Simulation summary

Au3Mn3Pd2 (P-62m, No. 189) | r²SCAN | EFG tensor eigenvalue Vzz for Mn -2.97 ×10²¹ V/m² | electric field gradient asymmetry η at the manganese nucleus 0.45 | absolute value of the nuclear quadrupole coupling constant of manganese 23.7 MHz | highest NQR transition frequency for Mn 6.86 MHz | EFG tensor eigenvalue Vzz for Pd -1.34 ×10²¹ V/m² | electric field gradient asymmetry η at the palladium nucleus 0.85
Cr4Ir5Zn (P4/mmm, No. 123) | r²SCAN | EFG tensor eigenvalue Vzz for Zn -1.17 ×10²¹ V/m² | electric field gradient asymmetry η at the zinc nucleus 0.00 | absolute value of the nuclear quadrupole coupling constant of zinc 3.44 MHz | highest NQR transition frequency for Zn 1.03 MHz
Ga2PtSc4Zn (R-3m, No. 166) | r²SCAN | EFG tensor eigenvalue Vzz for Zn -0.72 ×10²¹ V/m² | electric field gradient asymmetry η at the zinc nucleus 0.00 | absolute value of the nuclear quadrupole coupling constant of zinc 2.13 MHz | highest NQR transition frequency for Zn 0.639 MHz | EFG tensor eigenvalue Vzz for Ga 0.13 ×10²¹ V/m² | electric field gradient asymmetry η at the gallium nucleus 0.00
Cs3OsN3 (P63/m) | r2SCAN+rVV10 | EFG tensor eigenvalue Vzz for Cs 13.2 ×10²¹ V/m² | electric field gradient asymmetry η at the cesium nucleus 0.48 | absolute value of the nuclear quadrupole coupling constant of cesium 1.10 MHz | highest NQR transition frequency for Cs 0.229 MHz | EFG tensor eigenvalue Vzz for N 8.69 ×10²¹ V/m² | electric field gradient asymmetry η at the nitrogen nucleus 0.01
Ba4Mg3Zn (Pmm2, No. 25) | r²SCAN | EFG tensor eigenvalue Vzz for Zn -5.61 ×10²¹ V/m² | electric field gradient asymmetry η at the zinc nucleus 0.25 | absolute value of the nuclear quadrupole coupling constant of zinc 16.5 MHz | highest NQR transition frequency for Zn 4.90 MHz
Al2MnRh (P4/mmm, No. 123) | r²SCAN | EFG tensor eigenvalue Vzz for Mn 0.59 ×10²¹ V/m² | electric field gradient asymmetry η at the manganese nucleus 0.61 | absolute value of the nuclear quadrupole coupling constant of manganese 4.70 MHz | highest NQR transition frequency for Mn 1.32 MHz | EFG tensor eigenvalue Vzz for Rh 5.91 ×10²¹ V/m² | electric field gradient asymmetry η at the rhodium nucleus 0.15
rozenite (FeSO4·4H2O) | r2SCAN+U+rVV10 | EFG tensor eigenvalue Vzz for Fe 20.3 ×10²¹ V/m² | electric field gradient asymmetry η at the iron nucleus 0.25 | EFG tensor eigenvalue Vzz for S -0.95 ×10²¹ V/m² | electric field gradient asymmetry η at the sulfur nucleus 0.92 | absolute value of the nuclear quadrupole coupling constant of sulfur 1.59 MHz | highest NQR transition frequency for S 0.901 MHz
Sc4NiC2Bi (P-6m2) | r²SCAN | EFG tensor eigenvalue Vzz for Bi -83.0 ×10²¹ V/m² | electric field gradient asymmetry η at the bismuth nucleus 0.00 | absolute value of the nuclear quadrupole coupling constant of bismuth 847 MHz | highest NQR transition frequency for Bi 141 MHz
AuCl4Tl5 (I4/m, No. 87) | r2SCAN+rVV10 | EFG tensor eigenvalue Vzz for Cl -0.36 ×10²¹ V/m² | electric field gradient asymmetry η at the chlorine nucleus 0.56 | absolute value of the nuclear quadrupole coupling constant of chlorine 0.717 MHz | highest NQR transition frequency for Cl 0.377 MHz
S6Sr5Y (C2/m, No. 12) | r2SCAN+rVV10 | EFG tensor eigenvalue Vzz for Y -0.09 ×10²¹ V/m² | electric field gradient asymmetry η at the yttrium nucleus 0.68
Al16Ru7Zr6 (Fm-3m, No. 225) | r²SCAN | EFG tensor eigenvalue Vzz for Zr 10.3 ×10²¹ V/m² | electric field gradient asymmetry η at the zirconium nucleus 0.00 | absolute value of the nuclear quadrupole coupling constant of zirconium 43.7 MHz | highest NQR transition frequency for Zr 13.1 MHz
Cu3PSe4 (P-43m, No. 215) | r²SCAN | EFG tensor eigenvalue Vzz for Cu 4.40 ×10²¹ V/m² | electric field gradient asymmetry η at the copper nucleus 0.00 | absolute value of the nuclear quadrupole coupling constant of copper 23.4 MHz | highest NQR transition frequency for Cu 11.7 MHz | EFG tensor eigenvalue Vzz for P 0.00 ×10²¹ V/m² | EFG tensor eigenvalue Vzz for Se 43.3 ×10²¹ V/m²
Mg3PtAl3Sn2 (P-62m) | r²SCAN | EFG tensor eigenvalue Vzz for Mg -1.17 ×10²¹ V/m² | electric field gradient asymmetry η at the magnesium nucleus 0.08 | absolute value of the nuclear quadrupole coupling constant of magnesium 5.62 MHz | highest NQR transition frequency for Mg 1.68 MHz | EFG tensor eigenvalue Vzz for Al -1.95 ×10²¹ V/m² | electric field gradient asymmetry η at the aluminum nucleus 0.58
KAgY2F8 (Pmmm) | r²SCAN | EFG tensor eigenvalue Vzz for Y 3.07 ×10²¹ V/m² | electric field gradient asymmetry η at the yttrium nucleus 0.07
Lu2S4Zn (Pnma, No. 62) | r²SCAN | EFG tensor eigenvalue Vzz for Zn -1.43 ×10²¹ V/m² | electric field gradient asymmetry η at the zinc nucleus 0.81 | absolute value of the nuclear quadrupole coupling constant of zinc 4.23 MHz | highest NQR transition frequency for Zn 1.16 MHz
langasite-type Ba3Ga3NbO14Si2 | r²SCAN | EFG tensor eigenvalue Vzz for Si -2.36 ×10²¹ V/m² | electric field gradient asymmetry η at the silicon nucleus 0.00
CoGa2H10Zr6 (P-62c, No. 190) | r²SCAN | EFG tensor eigenvalue Vzz for Co 6.46 ×10²¹ V/m² | electric field gradient asymmetry η at the cobalt nucleus 0.00 | absolute value of the nuclear quadrupole coupling constant of cobalt 65.6 MHz | highest NQR transition frequency for Co 14.1 MHz | EFG tensor eigenvalue Vzz for Ga 5.07 ×10²¹ V/m² | electric field gradient asymmetry η at the gallium nucleus 0.00
AgBaInSn2 (I4mm, No. 107) | r²SCAN | EFG tensor eigenvalue Vzz for In -7.59 ×10²¹ V/m² | electric field gradient asymmetry η at the indium nucleus 0.00 | absolute value of the nuclear quadrupole coupling constant of indium 142 MHz | highest NQR transition frequency for In 23.6 MHz | EFG tensor eigenvalue Vzz for Sn -15.7 ×10²¹ V/m² | electric field gradient asymmetry η at the tin nucleus 0.24
Ba3Pt3Zn (C2/m, No. 12) | r²SCAN | EFG tensor eigenvalue Vzz for Zn 2.81 ×10²¹ V/m² | electric field gradient asymmetry η at the zinc nucleus 0.57 | absolute value of the nuclear quadrupole coupling constant of zinc 8.30 MHz | highest NQR transition frequency for Zn 2.36 MHz
Bi2O8PuTl (C2/m, No. 12) | r²SCAN | EFG tensor eigenvalue Vzz for Tl -77.2 ×10²¹ V/m² | electric field gradient asymmetry η at the thallium nucleus 0.42 | EFG tensor eigenvalue Vzz for Bi -29.7 ×10²¹ V/m² | electric field gradient asymmetry η at the bismuth nucleus 0.64 | absolute value of the nuclear quadrupole coupling constant of bismuth 303 MHz | highest NQR transition frequency for Bi 48.8 MHz
Rh2Sr3Zn2 (Pbcm, No. 57) | r²SCAN | EFG tensor eigenvalue Vzz for Rh -7.53 ×10²¹ V/m² | electric field gradient asymmetry η at the rhodium nucleus 0.77
AuGeMn4N2 (P-6m2, No. 187) | r²SCAN | EFG tensor eigenvalue Vzz for Ge -15.7 ×10²¹ V/m² | electric field gradient asymmetry η at the germanium nucleus 0.42 | absolute value of the nuclear quadrupole coupling constant of germanium 74.4 MHz | highest NQR transition frequency for Ge 12.2 MHz | EFG tensor eigenvalue Vzz for N 0.41 ×10²¹ V/m²
CaPd5Bi2 (I4/mmm) | r²SCAN | EFG tensor eigenvalue Vzz for Ca 1.38 ×10²¹ V/m² | electric field gradient asymmetry η at the calcium nucleus 0.00 | absolute value of the nuclear quadrupole coupling constant of calcium 1.36 MHz | highest NQR transition frequency for Ca 0.292 MHz | EFG tensor eigenvalue Vzz for Bi -31.2 ×10²¹ V/m² | electric field gradient asymmetry η at the bismuth nucleus 0.00
Nb6Ta3W (P2_1/m, No. 11) | r²SCAN | EFG tensor eigenvalue Vzz for W -2.45 ×10²¹ V/m² | electric field gradient asymmetry η at the tungsten nucleus 0.94